According to r2SCAN, Lu$_2$BaO$_3$ [P-3m1, no. 164] has a lowest optical phonon at the zone centre (negative if imaginary) of 69.68 cm⁻¹.

At the r²SCAN+rVV10 level, the (201) surface plane of GaSbTe [Pnma, no. 62] (remark: may be polar) shows a surface energy of 0.5 J/m².

At the r²SCAN+U level, V$_4$ZnMgO$_{10}$ [Amm2, no. 38] (calculated at 600 K) shows a cubic forces at classical thermal displacements percent of harmonic of 22, a four phonon percent of heat carrying phonons scattering of 34 and a tunnelling percent of conductivity of 31.

At the r²SCAN+rVV10 level, RuSnPd$_2$Te$_6$ [P2/m, no. 10] shows a formation energy of -0.3 eV per atom.

According to r²SCAN on a learned potential's paths, Al vacancy hopping in epsilon-Al$_8$Fe$_5$ (path: the easiest) has a migration barrier of 0.14 eV.

According to r2SCAN, Zr$_2$ScP$_3$ [Pnma, no. 62] has a formation energy of -1.6 eV per atom.

At the PBEsol level, AgAlS2 [P3m1] (+1% biaxial strain in the (10-10) plane) shows a lowest optical phonon at the zone centre (negative if imaginary) of 39.21 cm⁻¹.

At the r²SCAN+rVV10 level, P-3m1 PtSe2(0001) on Fm-3m CaTe(100) (remark: this method failed a lab check: work of separation) shows a work of separation of 0.339 J/m².

At the r2SCAN level, Ru$_2$MgO$_6$ [P4$_2$/mnm, no. 136] (calculated at 300 K) shows a lattice thermal conductivity (a) of 19 W/(m K), a lattice thermal conductivity (b) of 19 W/(m K) and a lattice thermal conductivity (c) of 23 W/(m K).

According to r2SCAN, the (111) surface plane of NbLaBa$_2$O$_6$ [C2/m, no. 12] (terminated by O over O and O, from the bulk band edges) has a surface electron affinity of 2.0 eV.

According to r²SCAN with HSE06 band edges, $\mathrm{Fe_{i}}$ in cubic diamond (carbon) has a transition level above valence band (+2/+1) of 0.26 eV, a transition level below conduction band (+2/+1) of 5.04 eV, a transition level above valence band (+1/0) of 1.70 eV, a transition level below conduction band (+1/0) of 3.61 eV, a transition level above valence band (0/-1) of 3.52 eV and a transition level below conduction band (0/-1) of 1.78 eV.

According to r2SCAN, filled skutterudite Ru4PrSb12(100) (top layer PrSb4, then 4 Sb) has a work function of 4.4 eV.

At the LDA level, Rh$_3$Pt$_3$Ti$_2$ [R-3m, no. 166] shows a computed band gap of 0.0 eV.

According to r2SCAN, Sb3PoO9 [Cmcm] has an energy above hull of 49 meV/atom, a cohesive energy of 4.04 eV/atom, a density of 7.02 g/cm³ and a formation energy with spin-orbit coupling of -1.292 eV/atom.

At the r2SCAN level, AlIr$_2$ScLa [I-4m2, no. 119] shows a resistivity times mean free path along worst axis of 17.4 ×10⁻¹⁶ Ω m².

According to r²SCAN+rVV10, 2L-SiH (remark: this method failed a lab check: normal stiffness) has a normal stiffness of 22.6 GPa/nm.

At the r²SCAN+rVV10 level, AgCa$_2$Sb [P4/mmm, no. 123] shows a plasma frequency of 2.92 eV, a rms Fermi velocity of 5.72 ×10⁵ m/s, a resistivity times mean free path of 35.8 ×10⁻¹⁶ Ω m², a lowest plasma frequency of 2.63 eV, a highest plasma frequency of 3.43 eV and a resistivity times mean free path along best axis of 26.6 ×10⁻¹⁶ Ω m².

According to r²SCAN+rVV10, MnAu$_4$Se$_4$ [I-42m, no. 121] has a formation energy of 0.0 eV per atom.

At the r2SCAN level, Ag$_2$Pt$_5$Mn [I4/mmm, no. 139] shows a states at Fermi level with spin-orbit coupling of 0.65 per eV per atom.

At the r2SCAN level, PtZr$_2$Sc [Immm, no. 71] shows a net magnetic moment of 0.0 μB per atom.

According to r2SCAN, $\mathrm{Ta_{Nb}}$ in wolframite-type scandium orthoniobate [P2/c, no. 13] (on 1 of 4 sublattice sites) (remark: doubtful) has a substitution energy of -0.7 eV.

At the r2SCAN level, HoSr$_2$SbO$_6$ [P2$_1$/c, no. 14] shows a quadrupole coupling size (Sb) of 10.3 MHz and a highest NQR line (Sb) of 2.78 MHz.

At the r²SCAN+rVV10 shifted to the HSE06 gap level, ZrCoCsSe$_3$ [P2$_1$/m, no. 11] shows a computed onset above band gap of 0.17 eV, an onset of direct absorption at 10 per μm of 1.77 eV, a direct absorption at 589 nm of 9.4 per μm and an efficiency of an ideal solar cell 0.5 μm thick by direct absorption of 26.3 %.

According to r2SCAN, Pd$_2$SrGe [P6$_3$/mmc, no. 194] has a states at the Fermi level per eV per atom of its element (Sr 4d) of 0.34, a states at the Fermi level per eV per atom of its element (Pd 4d) of 0.28, a states at the Fermi level per eV per atom of its element (Ge 4s) of 0.041 and a states at the Fermi level per eV per atom of its element (Ge 4p) of 0.70.

At the r2SCAN level, BaYPt2Zn2 [P-3m1] shows a mean Bader charge (Ba) of 1.29 e, a mean Bader charge (Y) of 1.77 e, a mean Bader charge (Pt) of -1.54 e and a mean Bader charge (Zn) of 0.01 e.

At the r²SCAN+rVV10 level, AlP$_3$N$_3$HBr$_4$Cl$_6$ [P-1, no. 2] shows an electron mass (at 2° from [11−1]) of 13 m_e.

At the r2SCAN level, Pb$_2$VO$_8$Se$_2$Cl [P2$_1$, no. 4] shows an electrons per atom (filled shells, Pb 6s) of 1.9, a band centre from the valence band top (filled shells, Pb 6s) of -5.35 eV, an electrons per atom (filled shells, Pb 6p) of 0.9, a band centre from the valence band top (filled shells, Pb 6p) of -2.84 eV, an electrons per atom (filled shells, V 3d) of 2.9 and a band centre from the valence band top (filled shells, V 3d) of -3.72 eV.

At the r²SCAN+rVV10 level, Tl2PbHfS4 [C2/c] shows a rms displacement at 298 K (Hf, a) of 0.104 Å, a rms displacement at 298 K (Hf, b) of 0.089 Å, a rms displacement at 298 K (Hf, c) of 0.093 Å, a rms displacement at 298 K (S, a) of 0.110 Å, a rms displacement at 298 K (S, b) of 0.103 Å and a rms displacement at 298 K (S, c) of 0.109 Å.

According to r2SCAN, tetragonal strontium bismuth tantalum oxide has an electrons per atom (filled shells, Bi 6s) of 1.8, a band centre from the valence band top (filled shells, Bi 6s) of -8.76 eV, an electrons per atom (filled shells, Bi 6p) of 1.3, a band centre from the valence band top (filled shells, Bi 6p) of -3.67 eV, an electrons per atom (filled shells, Ta 5d) of 2.3 and a band centre from the valence band top (filled shells, Ta 5d) of -3.88 eV.

At the r²SCAN+SOC level, electrons in wurtzite magnesium telluride shows a highest power factor over relaxation time (300 K) of 19 ×10¹⁰ W/(m K² s), a highest power factor over relaxation time (600 K) of 68 ×10¹⁰ W/(m K² s) and a highest power factor over relaxation time (900 K) of 120 ×10¹⁰ W/(m K² s).

According to r2SCAN, Mn$_3$Ge [Pm-3m, no. 221] has a density of states within about 0.2 eV of the Fermi level of 0.617 states/eV per atom, a mean Fermi velocity of 2.666 10⁵ m/s, a spin polarisation near the Fermi level of -36.55 % and a largest spin moment on one atom of 3.083 μB. When Mn3Ge (hexagonal, P63/mmc) is measured, the ordered moment is 2 μB (for Mn, neutron diffraction).

At the HSE06 level, squaric acid (C$_4$H$_2$O$_4$) shows a computed band gap of 4.1 eV.